Formula & Space group & Theory & HSE06 hole DOS mass [mₑ] \\
\hline
monoclinic AsBePSn & Cc & HSE06 with spin-orbit coupling where it matters, at 300 K & 0.34 \\